Computed values

| Crystal | Space group | Functional | Result |
|---|---|---|---|
| ScZr3Nb | P-1, #2 | DFT-r2SCAN | Vzz at the Sc nucleus -1.07 ×10²¹ V/m²; EFG asymmetry (Sc) 0.77; abs(CQ) for Sc 5.68 MHz; highest Sc NQR frequency 1.14 MHz; Vzz at the Nb nucleus -5.37 ×10²¹ V/m²; EFG asymmetry (Nb) 0.04 |
| MgSc2V2O8 | C2 | r²SCAN+U | Vzz at the Mg nucleus 1.61 ×10²¹ V/m²; EFG asymmetry (Mg) 0.67; abs(CQ) for Mg 7.74 MHz; highest Mg NQR frequency 2.16 MHz |
| LaTa4N6 | Cmcm, #63 | DFT-r2SCAN | Vzz at the La nucleus -8.75 ×10²¹ V/m²; EFG asymmetry (La) 0.68; abs(CQ) for La 43.6 MHz; highest La NQR frequency 8.88 MHz |
| zirconium bis(monohydrogen orthophosphate) (Zr(HPO4)2) | I4_1cd, #110 | DFT-r2SCAN | Vzz at the Zr nucleus 1.34 ×10²¹ V/m²; EFG asymmetry (Zr) 0.48; abs(CQ) for Zr 5.72 MHz; highest Zr NQR frequency 1.65 MHz; Vzz at the H nucleus 3.83 ×10²¹ V/m²; EFG asymmetry (H) 0.10 |
| Rb3GdBr6 | C2, #5 | r²SCAN+rVV10 | Vzz at the Gd nucleus -1.52 ×10²¹ V/m²; EFG asymmetry (Gd) 0.25; abs(CQ) for Gd 46.8 MHz; highest Gd NQR frequency 23.7 MHz |
| Zr2Ru | Cmcm, #63 | DFT-r2SCAN | Vzz at the Ru nucleus -3.38 ×10²¹ V/m²; EFG asymmetry (Ru) 0.14; abs(CQ) for Ru 37.6 MHz; highest Ru NQR frequency 11.2 MHz |
| Y3Mg3Ag2Zn | P-62m, #189 | DFT-r2SCAN | Vzz at the Y nucleus 3.02 ×10²¹ V/m²; EFG asymmetry (Y) 0.15; Vzz at the Mg nucleus 0.42 ×10²¹ V/m²; EFG asymmetry (Mg) 0.36; abs(CQ) for Mg 2.01 MHz; highest Mg NQR frequency 0.588 MHz |
| Pd3Ag4Bi | I4/mmm, #139 | DFT-r2SCAN | Vzz at the Ag nucleus 1.44 ×10²¹ V/m²; EFG asymmetry (Ag) 0.42; Vzz at the Bi nucleus 24.0 ×10²¹ V/m²; EFG asymmetry (Bi) 0.00; abs(CQ) for Bi 244 MHz; highest Bi NQR frequency 40.7 MHz |